MnFeGe (0001) in P-3m1 (terminated by a half-occupied layer of Mn over Ge) was studied in r2SCAN, where its specific surface energy equals 1.2 J m-2.
Hole carriers in TiSnO4 in Cmmm was studied in HSE06+SOC, where its thermoelectric power (TEP) at 300 K with doping of 1e+18 per cubic centimetre equals 556 uV/K, its thermoelectric power (TEP) at 300 K with doping of 1e+19 per cubic centimetre equals 359 uV/K, its thermoelectric power (TEP) at 300 K with doping of 1e+20 per cubic centimetre equals 174 uV/K and its thermoelectric power (TEP) at 300 K with doping of 1e+21 per cubic centimetre equals 51 uV/K.
Within HSE06, K3BAs2 (110) in C2/c (terminated by As over K, from the bulk band edges) is found to have a surface electron affinity χ of 1.8 eV.
Within r2SCAN+rVV10, Ge2SeS in R3m is found to have a static dielectric constant for point-charge screening of 51.9.
Within HSE06+SOC, holes in wurtzite GaAs in P63mc is found to have a thermoelectric power (TEP) at 300 K with doping of 1e+18 per cubic centimetre of 357 uV/K, a thermoelectric power (TEP) at 300 K with doping of 1e+19 per cubic centimetre of 189 uV/K, a thermoelectric power (TEP) at 300 K with doping of 1e+20 per cubic centimetre of 89 uV/K and a thermoelectric power (TEP) at 300 K with doping of 1e+21 per cubic centimetre of 31 uV/K.
Within r2SCAN's bands fitted to HSE06's (with spin-orbit coupling), BiInSi2Te6 in R3 (temperature: 900, bands: hse06, carriers: electrons, doping: 19) is found to have a band gap used in the calculation (HSE06 with spin-orbit coupling) of 1.00 eV.
RbInAl2Cl8 in R-3 was studied in r2SCAN+rVV10, where its electron density-of-states effective mass equals 0.73 m₀, its effective density of states in the conduction band at 300 K equals 1.6e+19 cm⁻³, its CB1–CB2 separation equals 0.66 eV, its hole effective mass m_p* equals 11 m₀, its density of states effective mass of holes equals 17 m₀ and its N_v at 300 K equals 1.8e+21 cm⁻³.
Within r2SCAN+rVV10, PtTeS in C2/m is found to have a Pt-5d N(E_F) per eV per Pt atom of 0.17, a Te-5s N(E_F) per eV per Te atom of 0.015, a Te-5p N(E_F) per eV per Te atom of 0.17 and a S-3p N(E_F) per eV per S atom of 0.18.